DFT results

When p-type carriers in orthorhombic Ba2MgAsP (space group Cmc2_1) is calculated with r²SCAN with spin–orbit coupling, the Seebeck coefficient S at T = 600 K and doping concentration 1e+18 cm⁻³ is 606 μV K⁻¹, the Seebeck coefficient S at T = 600 K and doping concentration 1e+19 cm⁻³ is 410 μV K⁻¹, the Seebeck coefficient S at T = 600 K and doping concentration 1e+20 cm⁻³ is 232 μV K⁻¹ and the Seebeck coefficient S at T = 600 K and doping concentration 1e+21 cm⁻³ is 101 μV K⁻¹.
We ran r²SCAN with spin–orbit coupling on p-type carriers in hexagonal CaGa2P2 (space group P6_3/mmc) (remark: The undoped crystal's own electrons and holes change the coefficient by 10 μV/K or more up to 10¹⁸ per cm³ at 600 K and up to 10¹⁹ at 900 K, and the second set's often at heavier doping and lower temperature too. Those values hang on the gap, and on giving electrons and holes the same relaxation time. r2SCAN usually makes a gap too narrow. HSE06 gives these bands a gap of 0.76 eV) and found that its Seebeck coefficient S at T = 600 K and doping concentration 1e+18 cm⁻³ is 297 μV K⁻¹, its Seebeck coefficient S at T = 600 K and doping concentration 1e+19 cm⁻³ is 210 μV K⁻¹ and its Seebeck coefficient S at T = 600 K and doping concentration 1e+20 cm⁻³ is 73 μV K⁻¹.
We ran r²SCAN with spin–orbit coupling on holes in stannite Cu2ZnGeSe4 (space group I-42m) (remark: The undoped crystal's own electrons and holes change the coefficient by 10 μV/K or more up to 10¹⁹ per cm³ at 300 K, up to 10²⁰ at 600 K and up to 10²⁰ at 900 K, and the second set's often at heavier doping and lower temperature too. Those values, of which some even have their sign reversed, hang on the gap, and on giving electrons and holes the same relaxation time. r2SCAN usually makes a gap too narrow. HSE06 gives these bands a gap of 0.73 eV) and found that its Seebeck coefficient S at T = 600 K and doping concentration 1e+18 cm⁻³ is -78 μV K⁻¹, its Seebeck coefficient S at T = 600 K and doping concentration 1e+19 cm⁻³ is 86 μV K⁻¹, its Seebeck coefficient S at T = 600 K and doping concentration 1e+20 cm⁻³ is 241 μV K⁻¹ and its Seebeck coefficient S at T = 600 K and doping concentration 1e+21 cm⁻³ is 111 μV K⁻¹.
We ran r²SCAN with spin–orbit coupling on electrons as charge carriers in monoclinic lithium scandium pyrophosphate (LiScP2O7) (space group P2_1) (remark: The electrons are so heavy that they may hop rather than move in bands, which the calculation assumes) and found that its Seebeck coefficient S at T = 600 K and doping concentration 1e+18 cm⁻³ is -761 μV K⁻¹, its Seebeck coefficient S at T = 600 K and doping concentration 1e+19 cm⁻³ is -562 μV K⁻¹, its Seebeck coefficient S at T = 600 K and doping concentration 1e+20 cm⁻³ is -365 μV K⁻¹ and its Seebeck coefficient S at T = 600 K and doping concentration 1e+21 cm⁻³ is -171 μV K⁻¹.
We ran r²SCAN with spin–orbit coupling on p-type carriers in orthorhombic bismuth tantalate (BiTaO4) (space group Pnna) and found that its Seebeck coefficient S at T = 600 K and doping concentration 1e+18 cm⁻³ is 757 μV K⁻¹, its Seebeck coefficient S at T = 600 K and doping concentration 1e+19 cm⁻³ is 559 μV K⁻¹, its Seebeck coefficient S at T = 600 K and doping concentration 1e+20 cm⁻³ is 362 μV K⁻¹ and its Seebeck coefficient S at T = 600 K and doping concentration 1e+21 cm⁻³ is 171 μV K⁻¹.
When electrons as charge carriers in cubic Dy3InC (space group Pm-3m) is calculated with r²SCAN with spin–orbit coupling (remark: The undoped crystal's own electrons and holes change the coefficient by 10 μV/K or more up to 10²⁰ per cm³ at 300 K, up to 10²⁰ at 600 K and up to 10²¹ at 900 K, and the second set's often at heavier doping and lower temperature too. Those values hang on the overlap, and on giving electrons and holes the same relaxation time. r2SCAN can close a real gap. In the DFT code and without spin-orbit coupling, HSE06 gives these bands no gap), the Seebeck coefficient S at T = 600 K and doping concentration 1e+18 cm⁻³ is -33 μV K⁻¹, the Seebeck coefficient S at T = 600 K and doping concentration 1e+19 cm⁻³ is -36 μV K⁻¹, the Seebeck coefficient S at T = 600 K and doping concentration 1e+20 cm⁻³ is -59 μV K⁻¹ and the Seebeck coefficient S at T = 600 K and doping concentration 1e+21 cm⁻³ is -69 μV K⁻¹.
When p-type carriers in orthorhombic BaCaMgSbP (space group Cmc2_1) is calculated with r²SCAN with spin–orbit coupling (remark: The undoped crystal's own electrons and holes change the coefficient by 10 μV/K or more up to 10¹⁸ per cm³ at 900 K, and the second set's often at heavier doping and lower temperature too. Those values hang on the gap, and on giving electrons and holes the same relaxation time. r2SCAN usually makes a gap too narrow. HSE06 gives these bands a gap of 1.19 eV), the Seebeck coefficient S at T = 600 K and doping concentration 1e+18 cm⁻³ is 593 μV K⁻¹, the Seebeck coefficient S at T = 600 K and doping concentration 1e+19 cm⁻³ is 395 μV K⁻¹, the Seebeck coefficient S at T = 600 K and doping concentration 1e+20 cm⁻³ is 205 μV K⁻¹ and the Seebeck coefficient S at T = 600 K and doping concentration 1e+21 cm⁻³ is 73 μV K⁻¹.
We ran HSE06 with spin–orbit coupling on p-type carriers in hexagonal MoNiP2 (space group P6_3/mmc) and found that its Seebeck coefficient S at T = 600 K and doping concentration 1e+18 cm⁻³ is -1 μV K⁻¹, its Seebeck coefficient S at T = 600 K and doping concentration 1e+19 cm⁻³ is -1 μV K⁻¹, its Seebeck coefficient S at T = 600 K and doping concentration 1e+20 cm⁻³ is -1 μV K⁻¹ and its Seebeck coefficient S at T = 600 K and doping concentration 1e+21 cm⁻³ is 2 μV K⁻¹.